Simulation summary

Within rev-vdW-DF2, WSe2 (Pa-3) is found to have a cell volume of 239.7 Å³ and a number of atoms in the cell of 12.

Al2SeS (P3m1) was studied in DFT (LDA), where its cell volume equals 178.4 Å³ and its number of formula units Z equals 2.

Within DFT-PBE, AgYOS (Pmm2) is found to have a cell volume (Z = 1) of 75.86 Å³.

Within HSE06+D3, BiSiTe3 (P-31m) is found to have a cell volume (Z = 2) of 310.0 Å³.